DFT results

Task: estimate the r²SCAN+U, by a search for non-collinear orders result for Ba₂CuSbO₆ (Fm3̄m).
Answer: net magnetisation with non-collinear spins allowed 0.00 μB per formula unit